Compound  Symmetry  Functional  Result
Sn2InPd2  Pmmn  r²SCAN  mean atoms-in-molecules (AIM) basin volume for Pd 19.8 Å^3; mean atoms-in-molecules (AIM) basin volume for In 19.0 Å^3; mean atoms-in-molecules (AIM) basin volume for Sn 22.3 Å^3
HgCs2I2F2  I4/mmm  r2SCAN+rVV10  mean atoms-in-molecules (AIM) basin volume for Cs 33.9 Å^3; mean atoms-in-molecules (AIM) basin volume for Hg 20.9 Å^3; mean atoms-in-molecules (AIM) basin volume for I 50.2 Å^3; mean atoms-in-molecules (AIM) basin volume for F 15.6 Å^3
TaHf3B4  Pm  r²SCAN  mean atoms-in-molecules (AIM) basin volume for Hf 13.1 Å^3; mean atoms-in-molecules (AIM) basin volume for Ta 15.2 Å^3; mean atoms-in-molecules (AIM) basin volume for B 11.2 Å^3
Mn2ZrF8·6H2O  C2/c  r2SCAN+U+rVV10  mean atoms-in-molecules (AIM) basin volume for Mn 10.0 Å^3; mean atoms-in-molecules (AIM) basin volume for Zr 9.3 Å^3; mean atoms-in-molecules (AIM) basin volume for O 16.8 Å^3; mean atoms-in-molecules (AIM) basin volume for H 1.6 Å^3; mean atoms-in-molecules (AIM) basin volume for F 13.8 Å^3
ScNdSb  I4/mmm  r2SCAN+rVV10  mean atoms-in-molecules (AIM) basin volume for Nd 24.6 Å^3; mean atoms-in-molecules (AIM) basin volume for Sc 17.1 Å^3; mean atoms-in-molecules (AIM) basin volume for Sb 40.0 Å^3
Sr3N2  R-3  r²SCAN  mean atoms-in-molecules (AIM) basin volume for Sr 22.5 Å^3; mean atoms-in-molecules (AIM) basin volume for N 26.0 Å^3
C6H13Cl3CoN2  P21  r2SCAN+rVV10  mean atoms-in-molecules (AIM) basin volume for N 8.5 Å^3; mean atoms-in-molecules (AIM) basin volume for H 5.6 Å^3; mean atoms-in-molecules (AIM) basin volume for Co 11.9 Å^3; mean atoms-in-molecules (AIM) basin volume for C 8.0 Å^3; mean atoms-in-molecules (AIM) basin volume for Cl 32.4 Å^3
GaIr2Y3  P4/mmm  r²SCAN  mean atoms-in-molecules (AIM) basin volume for Y 14.7 Å^3; mean atoms-in-molecules (AIM) basin volume for Ir 27.6 Å^3; mean atoms-in-molecules (AIM) basin volume for Ga 26.1 Å^3
CH4FrN3  Pnma  r2SCAN+rVV10  mean atoms-in-molecules (AIM) basin volume for Fr 37.0 Å^3; mean atoms-in-molecules (AIM) basin volume for C 4.6 Å^3; mean atoms-in-molecules (AIM) basin volume for N 16.0 Å^3; mean atoms-in-molecules (AIM) basin volume for H 3.3 Å^3
Zn2Pt3Mn  P4/mmm  r²SCAN  mean atoms-in-molecules (AIM) basin volume for Mn 10.2 Å^3; mean atoms-in-molecules (AIM) basin volume for Pt 18.6 Å^3; mean atoms-in-molecules (AIM) basin volume for Zn 10.1 Å^3
TiNpSr2O6  C2/m  r2SCAN+U  mean atoms-in-molecules (AIM) basin volume for Sr 16.7 Å^3; mean atoms-in-molecules (AIM) basin volume for Np 15.8 Å^3; mean atoms-in-molecules (AIM) basin volume for Ti 6.8 Å^3; mean atoms-in-molecules (AIM) basin volume for O 13.9 Å^3
FrRuF6  R-3m  r²SCAN  mean atoms-in-molecules (AIM) basin volume for Fr 40.3 Å^3; mean atoms-in-molecules (AIM) basin volume for Ru 9.3 Å^3; mean atoms-in-molecules (AIM) basin volume for F 17.1 Å^3
WMoTe3Se  P3m1  r2SCAN+rVV10  mean atoms-in-molecules (AIM) basin volume for W 16.5 Å^3; mean atoms-in-molecules (AIM) basin volume for Mo 15.3 Å^3; mean atoms-in-molecules (AIM) basin volume for Te 29.4 Å^3; mean atoms-in-molecules (AIM) basin volume for Se 26.0 Å^3
TaUK2O6  Fm-3m  r2SCAN+U  mean atoms-in-molecules (AIM) basin volume for K 17.0 Å^3; mean atoms-in-molecules (AIM) basin volume for U 15.2 Å^3; mean atoms-in-molecules (AIM) basin volume for Ta 9.0 Å^3; mean atoms-in-molecules (AIM) basin volume for O 14.2 Å^3
Ti3InSe6  R-3  r2SCAN+rVV10  mean atoms-in-molecules (AIM) basin volume for In 30.9 Å^3; mean atoms-in-molecules (AIM) basin volume for Ti 9.7 Å^3; mean atoms-in-molecules (AIM) basin volume for Se 31.2 Å^3
Na4SrHg3F12  Im-3  r²SCAN  mean atoms-in-molecules (AIM) basin volume for Na 7.2 Å^3; mean atoms-in-molecules (AIM) basin volume for Sr 17.3 Å^3; mean atoms-in-molecules (AIM) basin volume for Hg 20.8 Å^3; mean atoms-in-molecules (AIM) basin volume for F 14.5 Å^3
AuAgBa3  P-1  r²SCAN  mean atoms-in-molecules (AIM) basin volume for Ba 40.5 Å^3; mean atoms-in-molecules (AIM) basin volume for Ag 40.0 Å^3; mean atoms-in-molecules (AIM) basin volume for Au 46.9 Å^3
SnRb2S3  P-1  r2SCAN+rVV10  mean atoms-in-molecules (AIM) basin volume for Rb 29.1 Å^3; mean atoms-in-molecules (AIM) basin volume for Sn 18.9 Å^3; mean atoms-in-molecules (AIM) basin volume for S 38.3 Å^3
IrBa2O5  Pnma  r²SCAN  mean atoms-in-molecules (AIM) basin volume for Ba 22.5 Å^3; mean atoms-in-molecules (AIM) basin volume for Ir 10.5 Å^3; mean atoms-in-molecules (AIM) basin volume for O 13.0 Å^3
SnCd3Rb4Cl12  Im-3m  r2SCAN+rVV10  mean atoms-in-molecules (AIM) basin volume for Rb 30.8 Å^3; mean atoms-in-molecules (AIM) basin volume for Cd 15.4 Å^3; mean atoms-in-molecules (AIM) basin volume for Sn 19.3 Å^3; mean atoms-in-molecules (AIM) basin volume for Cl 32.7 Å^3
La2PtO2  I4/mmm  r²SCAN  mean atoms-in-molecules (AIM) basin volume for La 19.6 Å^3; mean atoms-in-molecules (AIM) basin volume for Pt 35.2 Å^3; mean atoms-in-molecules (AIM) basin volume for O 12.9 Å^3
K3OsO6H2  P21/m  r²SCAN  mean atoms-in-molecules (AIM) basin volume for K 19.7 Å^3; mean atoms-in-molecules (AIM) basin volume for Os 9.9 Å^3; mean atoms-in-molecules (AIM) basin volume for O 16.4 Å^3; mean atoms-in-molecules (AIM) basin volume for H 2.3 Å^3
NiCr2V3  P4/mmm  r²SCAN  mean atoms-in-molecules (AIM) basin volume for V 11.1 Å^3; mean atoms-in-molecules (AIM) basin volume for Cr 13.7 Å^3; mean atoms-in-molecules (AIM) basin volume for Ni 14.7 Å^3
Ba3Sb2O7  I4/mmm  r²SCAN  mean atoms-in-molecules (AIM) basin volume for Ba 24.0 Å^3; mean atoms-in-molecules (AIM) basin volume for Sb 11.6 Å^3; mean atoms-in-molecules (AIM) basin volume for O 14.6 Å^3
Sc6As2TeSe3  C2/m  r²SCAN  mean atoms-in-molecules (AIM) basin volume for Sc 11.6 Å^3; mean atoms-in-molecules (AIM) basin volume for As 30.5 Å^3; mean atoms-in-molecules (AIM) basin volume for Te 35.0 Å^3; mean atoms-in-molecules (AIM) basin volume for Se 30.2 Å^3
ThMnTe3  Cmcm  r2SCAN+rVV10  mean atoms-in-molecules (AIM) basin volume for Mn 13.9 Å^3; mean atoms-in-molecules (AIM) basin volume for Th 23.4 Å^3; mean atoms-in-molecules (AIM) basin volume for Te 36.5 Å^3
Cs2SiPo3  C2/m  r2SCAN+rVV10  mean atoms-in-molecules (AIM) basin volume for Cs 41.8 Å^3; mean atoms-in-molecules (AIM) basin volume for Si 20.3 Å^3; mean atoms-in-molecules (AIM) basin volume for Po 56.1 Å^3
Fe4MgP12  Im-3  r²SCAN  mean atoms-in-molecules (AIM) basin volume for Mg 6.2 Å^3; mean atoms-in-molecules (AIM) basin volume for Fe 10.1 Å^3; mean atoms-in-molecules (AIM) basin volume for P 15.6 Å^3
AlPt6Sc5  Immm  r²SCAN  mean atoms-in-molecules (AIM) basin volume for Sc 9.9 Å^3; mean atoms-in-molecules (AIM) basin volume for Pt 24.9 Å^3; mean atoms-in-molecules (AIM) basin volume for Al 7.2 Å^3
Pt3Ca4  R-3m  r²SCAN  mean atoms-in-molecules (AIM) basin volume for Ca 14.3 Å^3; mean atoms-in-molecules (AIM) basin volume for Pt 36.4 Å^3
LaSn2Sb  P4/mmm  r2SCAN+rVV10  mean atoms-in-molecules (AIM) basin volume for La 22.6 Å^3; mean atoms-in-molecules (AIM) basin volume for Sn 28.2 Å^3; mean atoms-in-molecules (AIM) basin volume for Sb 31.1 Å^3
GaHg2Cl  P21/m  r2SCAN+rVV10  mean atoms-in-molecules (AIM) basin volume for Hg 26.5 Å^3; mean atoms-in-molecules (AIM) basin volume for Ga 20.1 Å^3; mean atoms-in-molecules (AIM) basin volume for Cl 27.4 Å^3